With DFT (r2SCAN), we obtain for CsTa(BO₃)₂ in R3̄m an E_f of -2.63 eV atom⁻¹.
Calculations on Na4Hf3F15 in R-3 with DFT (r2SCAN) yield an E_f of -3.61 eV atom⁻¹.
Calculations on Cs2SiTe3 in C2/m with DFT (r2SCAN) yield an E_f of -0.82 eV atom⁻¹.
With DFT (PBEsol), we obtain for In₂BP₂As in I4̄m2 an E_f of 0.10 eV atom⁻¹.